Computed values

monoclinic Sr3Ga2P4 (C2/c) was studied in r²SCAN + spin-orbit coupling, where its undoped Seebeck coefficient with scattering by density of states (900 K) equals 654 μV/K.
Within HSE06 + spin-orbit coupling, chalcopyrite BeSnP2 is found to have a undoped Seebeck coefficient with scattering by density of states (900 K) of -28 μV/K.